Computed values

When orthorhombic GaNiS$_2$ in I2$_1$2$_1$2$_1$ (calculated at 600 K) is calculated with r2SCAN meta-GGA, the phonon frequency below which 50% of the heat is carried for a grain size of 100 nm is 64 cm⁻¹ and the phonon frequency below which 90% of the heat is carried for a grain size of 100 nm is 130 cm⁻¹.